Compound & Method & Remark & Unrelaxed work of separation [J/m²] & Spacing [Å] & Work function of the contact [eV] & Change of vacuum level on adding the sheet [eV] \\
\hline
Pb(110)/WSe$_{2}$ monolayer & r2SCAN+rVV10 & - & 0.407 & 3.101 & 3.759 & 0.303 \\
monolayer MoTe2 on Td-MoTe2 & r2SCAN+rVV10 & - & 0.336 & 3.377 & 4.809 & -0.024 \\
RuAl(110)/PtSe$_{2}$ monolayer & r2SCAN+rVV10 & the sheet didn't stay whole & 1.81 & 2.30 & 4.84 & 0.195 \\
TiC(100)/arsenene monolayer & r2SCAN+rVV10 & - & 0.634 & 2.76 & 4.60 & -0.292 \\
TiC(100)/WSSe monolayer (S side down) & r2SCAN+rVV10 & - & 0.440 & 3.113 & 4.674 & -0.742 \\